First-principles data

| compound | space group | functional | result |
|---|---|---|---|
| Hg4As2ICl | Pmma | r²SCAN+D4 | cell volume 516.8 Å³; number of formula units Z 2 |
| Zn₂GeSiSb₄ | I4̄ | r2SCAN meta-GGA | cell volume V (16 atoms) 447.2 Å³ |
| NbPd₂Pt | Pmmn | r2SCAN meta-GGA | unit cell volume (Z = 2) 123.5 Å³ |
| Ti₂PtAuAl₂ | P6̄m2 | r2SCAN meta-GGA | cell volume 95.28 Å³; number of atoms in the cell 6 |
| La₃BiO₇ | Cmcm | r2SCAN meta-GGA | cell volume V (44 atoms) 691.2 Å³; volume per atom 15.71 Å³ |
| MoMn₂GeN | P4/mbm | r2SCAN meta-GGA | volume of the conventional unit cell (10 atoms) 124.5 Å³; volume per atom 12.45 Å³ |
| Y2Ni4Ge2SbAs | Amm2 | HSE06 hybrid DFT | cell volume 333.5 Å³; number of formula units Z 2 |
| Ca₅Au₂ | C2/c | r²SCAN+rVV10 | unit cell volume (28 atoms) 872.8 Å³ |
| Zn₄SnGeO₈ | C2/m | DFT-LDA | volume of the conventional unit cell 601.8 Å³; number of formula units Z 4 |
| La₃Ag₃Bi₄ | I4̄3d | r2SCAN meta-GGA | unit cell volume (40 atoms) 1130 Å³ |
| ZrWRe₂N₆ | R3 | r2SCAN meta-GGA | cell volume V (hexagonal axes) 337.2 Å³; number of formula units Z 3 |
| Ba₂AlGa₃Te₈ | P4̄2m | r2SCAN meta-GGA | volume of the unit cell 501.8 Å³; number of formula units Z 1; volume per atom 35.84 Å³ |